When CdH2O2 (P-3m1) is measured, the density is 4.79 g/cm³ (hexagonal). Calculations on β-CdH2O2 with r²SCAN+rVV10 yield a density ρ of 5.01 g/cm^3, a decomposition energy ΔEd (compound minus competing phases) of -21 meV/atom and a cohesive energy of 3.53 eV per atom. Calculations on Ba3Sr2Ge3 in I4cm with r2SCAN meta-GGA yield a density ρ of 4.64 g/cm^3, a cohesive energy of 3.30 eV per atom and a DOS(EF) of 0.344 per eV per atom. Calculations on AgAlB4Li2 in R-3m, rhombohedral with r²SCAN+rVV10 yield a density ρ of 3.82 g/cm^3, a decomposition energy ΔEd (compound minus competing phases) of 61 meV/atom, a cohesive energy of 4.59 eV per atom and a DOS(EF) of 0.17 per eV per atom. When Bi2SnTe4 (R-3m) is measured, the density is 7.49 g/cm³ (trigonal, calculated from lattice parameters). Calculations on Bi2SnTe4 in R-3m, rhombohedral with r²SCAN+rVV10 yield a density ρ of 7.29 g/cm^3, a decomposition energy ΔEd (compound minus competing phases) of 0 meV/atom and a cohesive energy of 2.93 eV per atom.